| compound | symmetry | method | remark | result |
|---|---|---|---|---|
| LiAlSe₂ | No. 164 | PET-MAD-S 1.6 (machine-learned potential) | - | unit cell volume (Z = 1) 74.93 Å³; volume per atom 18.73 Å³ |
| ordered PtGe<sub>0.5</sub>Si<sub>0.5</sub> | Pmc2<sub>1</sub>, no. 26 | PBEsol | - | unit cell volume 124.4 Å³; number of atoms in the cell 8; volume per atom 15.55 Å³ |
| Rh3PtCu4 | P2/m | MACE-MPA-0 (machine-learned potential) | - | unit cell volume (Z = 1) 107.6 Å³ |
| Ca2MnTaO6 | P-1 | r2SCAN+U | - | unit cell volume 117.9 Å³; number of formula units Z 1 |
| TiCu<sub>4</sub>Zn | F-43m, no. 216 | r²SCAN | - | unit cell volume (Z = 4) 307.0 Å³ |
| Ta3VW4 | P4/mmm | r²SCAN | - | unit cell volume 129.8 Å³; number of atoms in the cell 8 |
| RuAl7 | Pmmm | GAM | - | unit cell volume (8 atoms) 118.5 Å³; volume per atom 14.82 Å³ |
| BaSrTi<sub>2</sub>O<sub>6</sub> (BST 50/50) | Fm-3m, no. 225 | PBE | - | unit cell volume (40 atoms) 507.9 Å³; volume per atom 12.70 Å³ |
| fcc iridium | Fm-3m, no. 225 | SCAN | - | unit cell volume (4 atoms) 55.10 Å³ |
| Pb4ZnS4Se | R3m | r²SCAN | - | unit cell volume (hexagonal axes, 30 atoms) 759.9 Å³ |
| Zn7CdS2Se2Te4 | Pm | Stillinger-Weber (force field) | - | unit cell volume 406.7 Å³; number of formula units Z 1 |
| TaV₂MoCN₃ | P3m1, no. 156 | PBE | - | unit cell volume (Z = 1) 77.96 Å³; volume per atom 9.745 Å³ |
| Sn₈Co₄Tm | I4/mmm | PBE | - | unit cell volume 514.0 Å³; number of atoms in the cell 26 |
| EuSe<sub>2</sub> (europium diselenide) | I4/mcm, no. 140 | r²SCAN | - | unit cell volume (Z = 4) 313.4 Å³ |
| Ta<sub>12</sub>W | R-3m, no. 166 | r²SCAN | - | unit cell volume (hexagonal axes) 720.3 Å³; number of atoms in the cell 39 |
| CsAuF<sub>6</sub> (cesium hexafluoroaurate(V)) | R-3m, no. 166 | r2SCAN+rVV10 | - | unit cell volume (hexagonal axes) 424.0 Å³; number of atoms in the cell 24 |
| Pr12Ni6Sb | Im-3 | r2SCAN+rVV10 | - | unit cell volume 1023 Å³; number of formula units Z 2; volume per atom 26.92 Å³ |
| RbSmHgTe<sub>3</sub> | Cmcm, no. 63 | r2SCAN+rVV10 | - | unit cell volume (24 atoms) 851.8 Å³; volume per atom 35.49 Å³ |
| MnGa<sub>6</sub> | P2<sub>1</sub>/m, no. 11 | r²SCAN | - | unit cell volume 245.3 Å³; number of formula units Z 2 |
| orthorhombic indium orthovanadate | - | MS2 | - | unit cell volume 325.9 Å³; number of formula units Z 4 |
| Pb<sub>2</sub>HgSeTe<sub>2</sub> | P1, no. 1 | MACE-MPA-0 (machine-learned potential) | - | unit cell volume 201.0 Å³; number of atoms in the cell 6 |
| Sb<sub>2</sub>AlNAs<sub>2</sub> | P-3m1, no. 164 | WC | - | unit cell volume 112.6 Å³; number of atoms in the cell 6 |
| Mo4Se4TeS3 | Cm | PBE+D3(BJ) | - | unit cell volume 466.3 Å³; number of formula units Z 2 |
| KLu<sub>2</sub>F<sub>7</sub> | Cmmm, no. 65 | r²SCAN | doubtful: two programs disagree under PBEsol | unit cell volume 321.2 Å³; number of formula units Z 2 |